Simulation summary

LaAuAl (space group P-62m, No. 189); SevenNet-0 (machine-learned potential); unit cell volume (9 atoms) 213.2 Å³; volume per atom 23.69 Å³